DFT results

According to r2SCAN meta-GGA, PtAuSn4 (P4/mmm) has a calculated band gap of 0.0 eV.
At the r²SCAN shifted to the HSE06 gap level, LaSb3O9 (#63) shows a n_a(589 nm) of 1.90, a real part of the refractive index for E ∥ b at 589 nm of 1.96 and a n (E ∥ c, λ = 589 nm) of 1.98.
At the r2SCAN meta-GGA level, V4Cu3CaO12 (#204) shows a modulus of elasticity in shear of 124 GPa and a modulus of elasticity in tension of 317 GPa.
According to r2SCAN meta-GGA, double perovskite HoBa2SbO6 (remark: 4f levels left out) has an energy above the ground-state hull of 0.0 meV/atom, a density ρ of 7.33 g/cm³ and an energy of formation including the spin-orbit interaction of -2.967 eV/atom.
At the DD-RSH-CAM with spin-orbit coupling level, Ga4ZnON4 (#160) shows a calculated band gap of 3.0 eV.
At the PET-OMat-S (machine-learned potential) level, Cd3S2Se (#15) shows a minimum optical phonon frequency ω_min at the Γ point (imaginary modes negative) of 18.39 cm⁻¹.
At the r²SCAN+U level, LiCrVP2O8F2 (#1) shows an onset of opposite-spin states below the top of the valence band of 1.05 eV and an opposite-spin conduction band edge above the CBM of 0.87 eV.
At the HSE06 hybrid DFT level, manganese tungstate (MnWO4) (#15) shows a largest sphere-integrated Mn moment magnitude of 4.14 μB. When MnWO4 (P2/c) is measured, the ordered moment is 4.42 μB (for Mn).
According to DFT (PBEsol), Mg2Cd3Se3TeS (#8) has a ΔE_f of -0.8 eV/atom.
At the DFT (PBEsol) level, an In2F3(010) slab (#12) (film 8.6 angstroms in thickness) shows a surface energy of 0.3 J/m^2.
According to r2SCAN meta-GGA, silver antimonate (AgSbO3) (#12) has an elastic constant C44 of 4.5 GPa, an elastic constant C55 of 15.0 GPa, an elastic constant C66 of 46.0 GPa, an elastic constant C15 of 4.3 GPa, an elastic constant C25 of -8.0 GPa and an elastic constant C35 of -15.2 GPa.
At the r²SCAN + SOC level, holes in Rb2SnI6 (Fm-3m) (remark: The undoped crystal's own electrons and holes change the coefficient by 10 μV/K or more up to 10¹⁹ per cm³ at 300 K, up to 10²⁰ at 600 K and up to 10²⁰ at 900 K, and the second set's often at heavier doping and lower temperature too. Those values, of which some even have their sign reversed, hang on the gap, and on giving electrons and holes the same relaxation time. r2SCAN usually makes a gap too narrow. HSE06 gives these bands a gap of 0.56 eV) shows a Seebeck coefficient at 900 K and a carrier concentration of 1e+18 cm⁻³ of -70 uV/K, a Seebeck coefficient at 900 K and a carrier concentration of 1e+19 cm⁻³ of -47 uV/K, a Seebeck coefficient at 900 K and a carrier concentration of 1e+20 cm⁻³ of 163 uV/K and a Seebeck coefficient at 900 K and a carrier concentration of 1e+21 cm⁻³ of 139 uV/K.
According to r2SCAN meta-GGA, the 119Sn Mössbauer effect in Sn5Ga2Y4 (#10) has an average isomer shift relative to CaSnO3 or SnO2 of 2.03 mm/s.
According to r²SCAN+U, MnPbCs2F6 (#225) has an energy above the ground-state hull of 0.0 meV/atom, a density ρ of 5.60 g/cm³ and an energy of formation including the spin-orbit interaction of -2.843 eV/atom.
At the r²SCAN+rVV10 level, a Cd8CuSb15(01-1) slab (#1) (remark: perhaps lowered by a distortion) shows a surface energy of 0.5 J/m^2.
At the HSE06 + SOC level, electrons in Ba2ZnAsN (P21/m) shows a Seebeck coefficient at 600 K and a carrier concentration of 1e+18 cm⁻³ of -664 uV/K, a Seebeck coefficient at 600 K and a carrier concentration of 1e+19 cm⁻³ of -466 uV/K, a Seebeck coefficient at 600 K and a carrier concentration of 1e+20 cm⁻³ of -269 uV/K and a Seebeck coefficient at 600 K and a carrier concentration of 1e+21 cm⁻³ of -92 uV/K.
At the TASK level, VCu3S3Se (#160) shows a harmonic mean of the directional hole effective masses of 0.761 m_e.
At the r2SCAN meta-GGA level, GaTi2ZrC (#123) shows a zirconium electric field gradient (V_zz) of -20.0 ×10²¹ V/m², a η of the EFG at Zr of 0.00, a magnitude of the Zr quadrupole coupling constant of 85.2 MHz, a maximum zirconium nuclear quadrupole resonance (NQR) frequency of 25.6 MHz, a titanium electric field gradient (V_zz) of -13.5 ×10²¹ V/m² and a η of the EFG at Ti of 0.20.
At the r2SCAN meta-GGA level, Rb2BeF4 (Pnma) shows a slope of E_g versus pressure of 200 meV/GPa, a calculated bandgap volume deformation potential α_V of -6.48 eV, a calculated volume deformation potential of the minimum direct band gap of -6.48 eV and a bulk modulus B of 32.5 GPa.
At the r²SCAN+rVV10 level, a CaZrO3(010) [Pnma]/CuScO2(11-20) [P6_3/mmc] junction shows an ideal work of separation of 1.80 J/m^2, a minimum atom–atom distance between film and substrate of 2.08 Å and an interface dipole barrier of 0.0800 eV.
According to DFT-LDA, CsAsN2 (Fd-3m) has a minimum optical phonon frequency ω_min at the Γ point (imaginary modes negative) of -245.4 cm⁻¹.
At the r²SCAN+U level, Hg3Eu (#194) shows a Néel temperature of 43 K, a mean-field ordering temperature of 56 K and a bandwidth of the spin-wave dispersion of 5.6 meV.
According to r2SCAN meta-GGA, SmPr4N5 (#79) has a shortest Sm–N distance of 2.44 Å and a shortest Pr–N distance of 2.51 Å.
At the r²SCAN+rVV10 shifted to the HSE06 gap level, SnP2Se6 (#146) shows a calculated excess of the optical onset over the energy gap of 0.29 eV, a direct absorption onset at α = 10 μm⁻¹ of 2.12 eV, an α_dir(589 nm) of 9.5 per μm and an ideal solar cell efficiency for a 0.5 μm thick absorber with direct absorption only of 22.5 %.
According to r2SCAN meta-GGA, Sc2InAl (Cmmm) has an optical dielectric constant (real part, 633 nm) of 1.9 and an ε_2 at 633 nm of 17.
According to r²SCAN+D3, D8m pentamolybdenum trisilicide has a length of lattice vector a of 9.600 Å and a lattice parameter c of 4.870 Å. In the lab, it shows a = 9.642, c = 4.905 Å (W5Si3 type).
According to DFT-LDA, Al2Ni3Co3Nb4 (#6) (remark: doubtful: it includes the strain energy of another functional's geometry) has a ΔE_f of -0.4 eV/atom.
At the SevenNet-0 (machine-learned potential) level, a phosphorus-on-cadmium substitution (P_Cd) in stannite SnCdCu2Te4 (1/4 substitution) shows a substitution energy E_sub of 1.7 eV.
According to r2SCAN meta-GGA, Al9Ni3Mg2 (#15) has an average Bader charge of Mg of 1.60 e, an average Bader charge of Ni of -3.69 e and an average Bader charge of Al of 0.87 e.
According to r²SCAN+rVV10, LaBaS2F (#129) has a shortest La–S distance of 2.59 Å and a shortest Ba–F distance of 2.62 Å.
According to r²SCAN+rVV10, PaRb2I2Br4 (#139) has a Rb 4p electron count per atom (filled states) of 6.0, an occupied Rb 4p band centre relative to the VBM of -11.82 eV, a Pa 6d electron count per atom (filled states) of 2.4, a Pa 5f electron count per atom (filled states) of 1.9, an occupied Pa 5f band centre relative to the VBM of -1.22 eV and an I 5p electron count per atom (filled states) of 5.3.
According to r²SCAN+U, Be3Mn4Ge3O12Se (P-43n) has a magnetic moment of 0.0 μ_B/atom.